First-principles data

Formula; Symmetry; Functional; Interband transition threshold [eV]; Percentage of solar radiation absorbed by an opaque slab [%]; Luminous transmittance T_lum for a 10 nm thin film [%]; Hyperbolic bandwidth [eV]; ⟨ε2^inter⟩ (800–2500 nm)
monoclinic osmium disilicide; C2/m; DFT (r2SCAN); 0.61; 60; 37; 0.00; 2.4